BiScO4 (P2/c), (010) surface, ending in 2 O over Sc, from the bulk band edges; hybrid DFT (HSE06); CBM depth below vacuum: 5.77 eV
YPd5As (No. 123); DFT (r2SCAN); maximum phonon energy: 29 meV
Hf2SnO (Cc); MACE-MPA-0 (machine-learned potential); ΔEf: -1.43 eV/atom
Ta2C(0001) on top of BPO4(100); r2SCAN+rVV10 with HSE06 band edges (remark: this method failed a lab check: a barrier's change between two metals on one substrate); n-type Schottky barrier height: 4.05 eV; p-type Schottky barrier height: 5.58 eV